Cr2Ti2N3 in I4/mmm | r2SCAN | volume 10 Å³ per atom
Rb2O2Br2 in P-3m1 | r2SCAN+rVV10 | magnetisation 0.12 T
Sr2Sn in Pnma | a photovoltaic cell's simulation (drift-diffusion, with HSE06's gap and AMSET on r2SCAN's bands) | cell efficiency under the laser at 638 nm 6.71 % | fill factor under the laser at 638 nm 57 % | short-circuit current per watt under the laser at 638 nm 514 mA/W | open-circuit voltage under the laser at 638 nm 0.23 V
P6_3/mmc Co (0001)/Fm-3m CdF2 (111) interface | r2SCAN+rVV10 (remark: this method failed a lab check: work of separation) | work of separation 0.926 J/m²
Cu5AgF12 in P-1 | r2SCAN | elastic constant (C11) 98.8 GPa | elastic constant (C12) 73.3 GPa | elastic constant (C13) 67.6 GPa | elastic constant (C22) 97.7 GPa | elastic constant (C23) 61.9 GPa | elastic constant (C33) 98.8 GPa
Au3Lu, (100) surface slab, roughly 7 Å in thickness, outermost Au sites occupied by Ag | r2SCAN | density of states within about 0.2 eV of the Fermi level 0.352 states/eV per atom
GaRu2La6 in C2/m | r2SCAN | electrons per atom (filled shells, La 5d) 2.3 | band centre from the Fermi level (filled shells, La 5d) -1.63 eV | electrons per atom (filled shells, La 4f) 0.2 | band centre from the Fermi level (filled shells, La 4f) -1.44 eV | electrons per atom (filled shells, Ru 4d) 7.3 | band centre from the Fermi level (filled shells, Ru 4d) -2.13 eV
IrNi2 in Immm, (031) facet | r2SCAN+rVV10 | work function 5.2 eV